Task: estimate the HSE06 result for triclinic Ti₂Sc₂LiN₅ (space group P1̄).
Answer: cell volume V 204.0 Å³ and number of formula units Z 2

Task: estimate the r²SCAN result for monoclinic VNbIn₂O₈ (space group P2).
Answer: cell volume V (Z = 1) 139.1 Å³

Q: What does MS-PBEl give for Cu3Ir4Ge2 (space group P-3m1)?
A: The cell volume V is 117.9 Å³, the number of formula units Z is 1 and the volume per atom is 13.10 Å³.

Task: estimate the r²SCAN result for orthorhombic FeMn₄Sb₅ (space group C222₁).
Answer: cell volume V 842.0 Å³, number of formula units Z 4 and volume per atom 21.05 Å³